Simulation summary

compound & space group & system & functional & remark & result \\
\hline
ZnTi(SO$_{4}$)$_{3}$ & R3c & - & DFT-r2SCAN & - & effective mass of electrons 5.00 m0 \\
moganite (SiO$_{2}$) & - & Li$_{i}$ & r2SCAN with HSE06 band edges & further charges may be stable & number of unpaired electrons per defect of charge +1 0.00; number of unpaired electrons per defect of charge 0 1 \\
TiMg$_{2}$O$_{4}$ & No. 12 & at the lattice parameters of Mg$_{2}$HfO$_{4}$ & DFT-HSE06 & - & computed smallest valence-to-conduction band gap at the same k-point 4.213 eV \\
a-Na$_{0.2222}$Si$_{0.2222}$O$_{0.5556}$ & - & Cr$_{Si}$, arithmetic mean over sites & DFT-HSE06 & this method failed its lab check; a learned potential made the glass; HSE06 spreads holes too much in silica; the carrier often lies away from the defect & transition level ε(2+/+) measured from the VBM 0.09 eV; transition level ε(2+/+) measured down from the CBM 5.13 eV \\
PdSc$_{3}$ & No. 71 & - & DFT-r2SCAN & - & R(450 nm) 46 %; R(550 nm) 53 %; R(633 nm) 54 %; R(650 nm) 55 % \\
Pd$_{6}$Mg$_{5}$Y & No. 10 & - & DFT-r2SCAN & - & 4d-projected local density of states at the Fermi level per eV per yttrium atom 0.74; 4d-projected local density of states at the Fermi level per eV per palladium atom 0.18 \\
AlCuTeS & No. 9 & N$_{S}$ & DD-RSH-CAM & further charges may be stable & transition level ε(0/-) measured from the VBM 0.92 eV; transition level ε(0/-) measured down from the CBM 2.06 eV \\
TiHf$_{2}$SeS$_{5}$ & No. 8 & - & rVV10 & doubtful: the cell and its end members may not have kept one structure & mixing energy relative to Hf$_{2}$TiS$_{6}$ and Hf$_{2}$TiSe$_{6}$ in the C2/m structure 2.997 meV/atom \\
MgPd8Al2 & Immm & - & DFT-r2SCAN & - & plasma energy ħω_p 4.03 eV; RMS Fermi velocity 5.64 ×10⁵ m/s; bulk resistivity × electron mean free path 18.9 ×10⁻¹⁶ Ω m²; lowest Drude plasma frequency 3.53 eV; Drude plasma energy (maximum over directions) 4.39 eV; resistivity × MFP along the best axis 16.1 ×10⁻¹⁶ Ω m² \\
LaNb2Fe9 & R-3m & - & DFT-r2SCAN & - & 5d-projected local density of states at the Fermi level per eV per lanthanum atom 0.34; 4f-projected local density of states at the Fermi level per eV per lanthanum atom 0.053; 4d-projected local density of states at the Fermi level per eV per niobium atom 1.12; 3d-projected local density of states at the Fermi level per eV per iron atom 0.55 \\
BiSb$_{3}$Te$_{3}$S$_{3}$ & No. 8 & - & r2SCAN+rVV10 & - & E$_{exf}$ 18.4 meV/Å²; IP of the freestanding monolayer 5.449 eV; net sheet magnetisation of a free-standing layer 0 μB per nm²; computed difference between the minimum direct gap and the fundamental band gap of the freestanding monolayer 0.20 eV; computed ΔE$_{g}$ (free-standing 1L − bulk) 0.69 eV \\
KCs$_{3}$S$_{4}$ & No. 71 & - & r2SCAN+rVV10 & - & hole effective mass along b 2.2 m0; m$_{h}$* (∥ c) 3.1 m0; a-axis hole mass m$_{h}$,a 3.9 m0 \\